compound	space group	theory	theoretical min. direct gap [eV]
tetragonal In2NaRbTe4	P4/mcc, no. 124	r²SCAN+rVV10	1.29